AgBaTeF [P4/nmm, #129], (101) facet, Te termination above AgF by r2SCAN+rVV10 -> calculated E$_g$(surface) 1.61 eV
Bi$_2$Mg$_2$Ba [I4/mmm, #139], (101) facet, Bi termination above Mg by r2SCAN+rVV10 -> calculated E$_g$(surface) 0.46 eV
ordered MgTe$_{0.8}$Se$_{0.2}$ [P3m1, #156], (11$\bar{2}$0) facet, Mg$_5$Te$_4$Se termination above Mg$_5$Te$_4$Se by r2SCAN+rVV10 -> calculated E$_g$(surface) 2.44 eV